DFT results

At the DFT-r2SCAN level, CmSi2 (space group I41/amd) shows an energy above the hull (EAH) of 16 meV atom⁻¹, a crystal binding energy relative to isolated atoms of 4.92 eV/atom, a DOS at the Fermi level of 0.44 per eV per atom, an unenhanced Sommerfeld coefficient γ of 1.24 ×10⁻⁴ k_B/K per atom, a calculated density of 8.66 g/cc and a net magnetisation of 0.00 μB per formula unit.
According to DFT-r2SCAN, MnNiRuSi (space group F-43m) has an energy above the hull (EAH) of 71 meV atom⁻¹, a crystal binding energy relative to isolated atoms of 5.18 eV/atom, a DOS at the Fermi level of 0.31 per eV per atom, an unenhanced Sommerfeld coefficient γ of 2.88 mJ/(mol K²) and a calculated density of 8.21 g/cc.
At the DFT-r2SCAN level, TaNb₆Pt (space group Pm-3) shows an energy above the hull (EAH) of 19 meV atom⁻¹, a crystal binding energy relative to isolated atoms of 6.76 eV/atom, a DOS at the Fermi level of 1.23 per eV per atom, an unenhanced Sommerfeld coefficient γ of 23.20 mJ/(mol K²), a calculated density of 10.86 g/cc and a ΔH_f (incl. SOC) of -0.242 eV/atom.
At the DFT-r2SCAN level, CaRh₂Sb₂ (space group C2/m) shows an energy above the hull (EAH) of 50 meV atom⁻¹, a crystal binding energy relative to isolated atoms of 4.34 eV/atom, a DOS at the Fermi level of 0.34 per eV per atom, an unenhanced Sommerfeld coefficient γ of 4.05 mJ/(mol K²), a calculated density of 7.38 g/cc and a ΔH_f (incl. SOC) of -0.726 eV/atom.
At the DFT-r2SCAN level, La₁₁In₉Al₄ (space group Cmmm) shows an energy above the hull (EAH) of 57 meV atom⁻¹, a crystal binding energy relative to isolated atoms of 3.87 eV/atom, a DOS at the Fermi level of 0.56 per eV per atom, an unenhanced Sommerfeld coefficient γ of 31.7 mJ/(mol K²) and a calculated density of 6.35 g/cc.
At the r2SCAN+rVV10 level, Pr₂Ni₂I (space group Cmcm) shows an energy above the hull (EAH) of 0.0 meV atom⁻¹, a DOS at the Fermi level of 0.63 per eV per atom, an unenhanced Sommerfeld coefficient γ of 7.50 mJ/(mol K²), a calculated density of 7.02 g/cc and a M_tot (excl. 4f) of 0.46 μB per formula unit.
At the DFT-r2SCAN level, Zr₃Ru₂Rh (space group P4/mmm) shows an energy above the hull (EAH) of 26 meV atom⁻¹, a crystal binding energy relative to isolated atoms of 6.60 eV/atom, a DOS at the Fermi level of 0.50 per eV per atom, an unenhanced Sommerfeld coefficient γ of 7.02 mJ/(mol K²) and a calculated density of 9.20 g/cc.
At the DFT-r2SCAN level, TaFeRhPt (space group Pmmm) shows an energy above the hull (EAH) of 16 meV atom⁻¹, a crystal binding energy relative to isolated atoms of 6.46 eV/atom, a DOS at the Fermi level of 0.30 per eV per atom, an unenhanced Sommerfeld coefficient γ of 2.80 mJ/(mol K²), a calculated density of 15.4 g/cc and a ΔH_f (incl. SOC) of -0.529 eV/atom.
At the DFT-r2SCAN level, MnNi₉In₂ (space group P4/mmm) shows an energy above the hull (EAH) of 57 meV atom⁻¹, a crystal binding energy relative to isolated atoms of 4.24 eV/atom, a DOS at the Fermi level of 0.64 per eV per atom, an unenhanced Sommerfeld coefficient γ of 18.2 mJ/(mol K²) and a calculated density of 9.26 g/cc.
According to DFT-r2SCAN, Ti₃Mn (space group Cmcm) has an energy above the hull (EAH) of 20 meV atom⁻¹, a crystal binding energy relative to isolated atoms of 4.36 eV/atom, a DOS at the Fermi level of 0.78 per eV per atom, an unenhanced Sommerfeld coefficient γ of 7.40 mJ/(mol K²) and a calculated density of 5.00 g/cc.
According to DFT-r2SCAN, Sc2NiCu (space group P4/mmm) has an energy above the hull (EAH) of 9 meV atom⁻¹, a crystal binding energy relative to isolated atoms of 4.51 eV/atom, a DOS at the Fermi level of 0.71 per eV per atom, an unenhanced Sommerfeld coefficient γ of 6.64 mJ/(mol K²) and a calculated density of 5.42 g/cc.
At the DFT-r2SCAN level, Mg₂Pd₈As (space group Immm) shows an energy above the hull (EAH) of 57 meV atom⁻¹, a crystal binding energy relative to isolated atoms of 4.00 eV/atom, a DOS at the Fermi level of 0.32 per eV per atom, an unenhanced Sommerfeld coefficient γ of 8.2 mJ/(mol K²) and a calculated density of 9.42 g/cc.